Simulation summary

With DFT-PBEsol, we obtain for hexagonal BaSe<sub>3</sub>Zr (P6<sub>3</sub>/mmc) a volume of the unit cell (10 atoms) of 271.5 Å³ and a volume per atom of 27.15 Å³.

With vdW-DF2, we obtain for Nb4Pt (Fmmm) a cell volume V (20 atoms) of 375.1 Å³.

With hybrid DFT (HSE06), we obtain for monoclinic Al<sub>3</sub>Ru<sub>7</sub> (C2/m) a cell volume of 267.7 Å³, a number of atoms in the cell of 20 and a volume per atom of 13.38 Å³.

Calculations on orthorhombic InNSc (Pmmn) with DFT (r2SCAN) yield a cell volume (Z = 16) of 796.3 Å³.

With r²SCAN+U, we obtain for NiAs2O4 (P42/mbc) a unit cell volume of 385.3 Å³, a number of formula units Z of 4 and a volume per atom of 13.76 Å³.

Calculations on monoclinic FeMn<sub>2</sub>O<sub>3</sub> (P2/m) with DFT-PBE yield a cell volume V (12 atoms) of 126.5 Å³.

Calculations on monoclinic Al<sub>2</sub>AsP (Cm) with PW91 yield a cell volume V of 354.0 Å³ and a number of formula units Z of 4.

With PET-MAD-S 1.6 (machine-learned potential), we obtain for Rb4CdP2 (R-3m) a volume of the unit cell (hexagonal axes) of 850.1 Å³, a number of atoms in the cell of 21 and a volume per atom of 40.48 Å³.

Calculations on hexagonal Ir<sub>3</sub>Mn (P6<sub>3</sub>/mmc) with DFT (r2SCAN) yield a cell volume of 111.1 Å³, a number of atoms in the cell of 8 and a volume per atom of 13.89 Å³.

Calculations on Fe7Co4Ni3 (P4/mmm) with PET-OMat-S (machine-learned potential) yield a unit-cell volume (14 atoms) of 160.3 Å³.

With DFT (LDA), we obtain for 1T-HfS2 (P-3m1) a unit cell volume (3 atoms) of 61.52 Å³.

With HISS, we obtain for tetragonal Ag<sub>2</sub>HfPt (I4/mmm) a cell volume (8 atoms) of 138.7 Å³ and a volume per atom of 17.34 Å³.

Calculations on LaAgO3 (Ama2) with DFT-PBEsol yield a volume of the unit cell of 293.6 Å³ and a number of formula units Z of 4.

With r²SCAN+rVV10, we obtain for trigonal Br<sub>3</sub>ClCo<sub>2</sub> (P3m1) a conventional cell volume (6 atoms) of 146.9 Å³.

Calculations on tetragonal CuGa<sub>4</sub>Pt (P4/mmm) with DFT (r2SCAN) yield a cell volume V (6 atoms) of 99.96 Å³.

Calculations on AlGaTe2 (Cm) with SevenNet-l3i5+D3(BJ) (machine-learned potential) yield a unit cell volume of 735.3 Å³ and a number of formula units Z of 6.

With DFT-PBEsol, we obtain for monoclinic Cu<sub>3</sub>S<sub>3</sub>SbTe (Cm) a unit cell volume (Z = 2) of 333.8 Å³.

With DFT-PBEsol, we obtain for triclinic C<sub>4</sub>HfNb<sub>3</sub>Ta<sub>4</sub> (P1) a unit cell volume of 167.1 Å³ and a number of atoms in the cell of 12.

Calculations on orthorhombic Cu<sub>2</sub>Se<sub>3</sub> (Pnnm) with r²SCAN+rVV10 yield a volume of the unit cell of 399.6 Å³, a number of formula units Z of 4 and a volume per atom of 19.98 Å³.

Calculations on tetragonal MgO<sub>5</sub>Zn<sub>4</sub> (I-4m2) with DFT-PBEsol yield a unit cell volume (20 atoms) of 236.9 Å³ and a volume per atom of 11.84 Å³.

Calculations on tetragonal Ni<sub>2</sub>O<sub>5</sub>Se (I4<sub>1</sub>/amd) with r²SCAN+U yield a unit cell volume of 378.6 Å³ and a number of atoms in the cell of 32.

With DFT (r2SCAN), we obtain for corundum-type Ti2O3 (R-3c) a unit cell volume (hexagonal axes) of 309.3 Å³ and a number of atoms in the cell of 30.

With r²SCAN+D3(BJ), we obtain for orthorhombic As<sub>4</sub>Ru (C222<sub>1</sub>) a volume of the conventional unit cell of 372.7 Å³ and a number of atoms in the cell of 20.

Calculations on rhombohedral Au<sub>2</sub>SbSn (R-3m) with DFT (LDA) yield a unit cell volume (hexagonal axes) of 264.3 Å³, a number of atoms in the cell of 12 and a volume per atom of 22.02 Å³.

With r²SCAN+D4, we obtain for tetragonal MnO<sub>4</sub>Pb<sub>2</sub> (P-42<sub>1</sub>c) a cell volume (56 atoms) of 840.6 Å³.

With SevenNet-0 (machine-learned potential), we obtain for zinc-blende BiIn a volume of the unit cell of 321.3 Å³ and a number of formula units Z of 4.

With DFT-PBE, we obtain for Co (Fm-3m) a unit cell volume (4 atoms) of 43.40 Å³.

Calculations on TiP (Fm-3m) with DFT (LDA) yield a unit-cell volume (8 atoms) of 116.9 Å³.

With SevenNet-l3i5 (machine-learned potential), we obtain for tetragonal Co<sub>2</sub>Ni<sub>3</sub>Si<sub>10</sub> (I4/mmm) a unit-cell volume of 393.0 Å³ and a number of formula units Z of 2.

Calculations on monoclinic LiNiO<sub>2</sub> (C2/m) with DFT (r2SCAN) yield a unit cell volume (Z = 2) of 66.56 Å³ and a volume per atom of 8.320 Å³.

Calculations on chalcopyrite MgSiP2 (I-42d) with MS0 yield a unit cell volume (Z = 4) of 333.4 Å³.

With DFT (r2SCAN), we obtain for orthorhombic CTa<sub>2</sub> (Pnnm) a volume of the unit cell (6 atoms) of 82.62 Å³.